Calculations on MoSTe (Cm) (+3% uniaxial strain along [010], other dimensions held) with DFT (LDA) yield a calculated minimum vertical band gap of 1.011 eV.
With r²SCAN + SOC, we obtain for InPS₄ (#2) a VB spin splitting of 0.00 meV, an α (VB spin splitting) of 0.00 eV Å, a SOC-induced conduction-band spin splitting of 0.00 meV and a CB spin-splitting coefficient α of 0.00 eV Å.
Calculations on a (112̄0)-oriented CsMnI₃ surface (#194) (terminated by half a layer of CsMnI, with 2 I beneath) with r²SCAN+U+rVV10 yield a change in distance of the outermost Cs atoms from the slab midplane on relaxation of -0.37 Å, a change in distance of the outermost Mn atoms from the slab midplane on relaxation of -0.70 Å and a change in distance of the outermost I atoms from the slab midplane on relaxation of 0.80 Å.
With r²SCAN+rVV10, we obtain for In4(P2S6)3 (P21/c) a stiffness coefficient c44 of 30.0 GPa, a stiffness coefficient c55 of 13.3 GPa, a stiffness coefficient c66 of 10.5 GPa, a stiffness coefficient c15 of 2.0 GPa, a stiffness coefficient c25 of -7.4 GPa and a stiffness coefficient c35 of -16.9 GPa.
Calculations on MgSc₂S₃ (#164) with DFT (r2SCAN) yield a K0 of 95 GPa.
With DFT (r2SCAN), we obtain for Nb3V8Ru (R3m) an orbital-resolved DOS at EF for Nb 4d (eV⁻¹ per Nb atom) of 0.42, an orbital-resolved DOS at EF for V 3d (eV⁻¹ per V atom) of 0.54 and an orbital-resolved DOS at EF for Ru 4d (eV⁻¹ per Ru atom) of 0.59.
With r²SCAN+rVV10, we obtain for Pnnm InS (010) covered by R3̄m RbHoSe₂ (101̄4) an interface separation energy of 0.444 J/m², a shortest distance across the interface of 2.61 Å and an interface dipole potential step ΔV of -1.26 eV.
With hybrid DFT (HSE06), we obtain for Ni₃Al₂Bi (#187) a lowest optical phonon frequency at Γ (imaginary shown as negative) of 103.8 1/cm.
With DFT (r2SCAN), we obtain for Cs4AmO6 (R-3c) a me* (DOS) of 13 mₑ, an effective conduction band density of states (300 K) of 1.2e+21 per cm³, an energy separation to the next conduction band of the same spin of 0.00 eV, an exchange splitting between the conduction band minima of the two spin channels of 0.24 eV, an effective hole mass of 3.0 mₑ and a hole DOS effective mass of 3.4 mₑ.
Calculations on conduction-band electrons in Ba₃BN₃ (#123) with r²SCAN + SOC (remark: The undoped crystal's own electrons and holes change the coefficient by 10 μV/K or more up to 10¹⁹ per cm³ at 900 K, and the second set's often at heavier doping and lower temperature too. Those values hang on the gap, and on giving electrons and holes the same relaxation time. r2SCAN usually makes a gap too narrow. HSE06 gives these bands a gap of 1.31 eV) yield a Seebeck coefficient at 900 K and a carrier concentration of 1e+18 cm⁻³ of -306 uV/K, a Seebeck coefficient at 900 K and a carrier concentration of 1e+19 cm⁻³ of -365 uV/K, a Seebeck coefficient at 900 K and a carrier concentration of 1e+20 cm⁻³ of -196 uV/K and a Seebeck coefficient at 900 K and a carrier concentration of 1e+21 cm⁻³ of -109 uV/K.
With r²SCAN+rVV10, we obtain for amorphous As50Se34Te16 (remark: a learned potential made the glass; this method failed its lab check; its conductivities tend to be low) an Allen–Feldman thermal conductivity κAF at 300 K of 0.142 W/m-K and a thermal diffusivity a (T = 300 K) of 0.106 mm²/s.
With r²SCAN+U, we obtain for Ba₄FeRh₂O₉ (#150) a 5p-projected electron count per Ba site in the occupied bands of 5.9, a centroid of the occupied Ba 5p PDOS (E_VBM = 0) of -11.76 eV, a 3d-projected electron count per Fe site in the occupied bands of 5.7, a centroid of the occupied Fe 3d PDOS (E_VBM = 0) of -6.09 eV, a 4d-projected electron count per Rh site in the occupied bands of 7.1 and a centroid of the occupied Rh 4d PDOS (E_VBM = 0) of -2.99 eV.